Calculated properties

Crystal	Symmetry	System	Method	Remark	Result
CuTiF6	P-1	at 300 K	DFT-r2SCAN	-	median free path (heat carriers) 6.4 nm; median speed (heat carriers) 2.6 km/s; median lifetime (heat carriers) 2.4 ps
Si7C	Pmm2	-	SevenNet-0 (machine-learned potential)	-	lowest optical phonon at the zone centre (negative if imaginary) 124.9 cm⁻¹
Ag₂MgSiS₄	I4̄2m, #121	-	DFT-r2SCAN	-	bulk over shear modulus 3.56; longitudinal sound speed 4.81 km/s; transverse sound speed 2.17 km/s; mean sound speed 2.45 km/s; Debye temperature 262 K; minimum lattice thermal conductivity 0.66 W/(m K)
CdGeAs₂(110) with a TiSi(001) overlayer	-	-	r2SCAN+rVV10	this method failed a lab check: work of separation	work of separation 1.53 J/m²
ErCoC	P4₂/mmc, #131	+1.6% uniaxial strain parallel to [100]	DFT-PBEsol	-	net moment 1.07 μB per atom
CoPaF₆	R3̄, #148	-	r2SCAN+U	-	other spins edge below the valence band top 2.85 eV; other spins edge above the conduction band bottom 0.57 eV
AgI₂Cl₄	Imm2, #44	-	r2SCAN+rVV10	-	layer thickness between outermost nuclei 3.17 Å; layer spacing in the crystal 4.60 Å; shortest contact between layers 3.46 Å
HfMnRu₂	P4/mmm, #123	-	DFT-HSE06	-	volume 15.4 Å³ per atom
MgGa₂O₄	P4₁22, #91	vacant Mg site	r2SCAN with HSE06 band edges	-	transition level above valence band (-1/-2) 2.33 eV; transition level below conduction band (-1/-2) 2.42 eV
forsterite (Mg₂SiO₄)	Pnma, #62	O-site N, crystallographic site 4c, frac. coords. [0.41, 0.25, 0.27]	r2SCAN with HSE06 band edges	-	zero phonon line (electron capture at charge 0) 3.83 eV; relaxation energy (electron capture at charge 0) 1.26 eV; mean phonon energy (electron capture at charge 0) 81 meV; lower bound on the Huang Rhys factor (electron capture at charge 0) 15.6; emission peak if radiative (electron capture at charge 0) 2.57 eV
Mn₄Al₁₃Si₄	F4̄3m, #216	-	DFT-r2SCAN	-	shear modulus 74.4 GPa; Young's modulus 181 GPa; Poisson ratio 0.22; density 3.64 g/cm³; hydrostatic bulk modulus 106 GPa; universal anisotropy index 0.08
Ti host with Mg solute	-	-	DFT-r2SCAN	-	slope of the stacking-fault energy -5.953 mJ/m² per at.%; stacking-fault energy of the pure metal 349.498 mJ/m²; volume added per dissolved atom 2.692 Å³
Ba2Pd3AuSb4	P-4m2	(001) surface, ending in Pd over 2 Sb and, on the other side, ending in Ba over Sb	r2SCAN+rVV10	-	mean surface energy 1.03 J/m²; mean tensile surface stress averaged over directions 0.2 N/m
C₃₂H₃₀O₈S₂	P1̄, #2	at 1.5 GPa	r2SCAN+D3(BJ)	doubtful: the cell isn't fully relaxed	mean electron mass 3.98 electron masses
Cs₃RbCu₂P₂	Pm, #6	P-site As (10-fold site), 1/8 substitution	DFT-PBEsol	-	substitution energy -0.02 eV
Zr3RuIr2	Cmmm	-	DFT-r2SCAN	-	plasma frequency 5.68 eV; rms Fermi velocity 5.63 ×10⁵ m/s; resistivity times mean free path 9.31 ×10⁻¹⁶ Ω m²; lowest plasma frequency 4.55 eV; highest plasma frequency 7.02 eV; resistivity times mean free path along best axis 5.90 ×10⁻¹⁶ Ω m²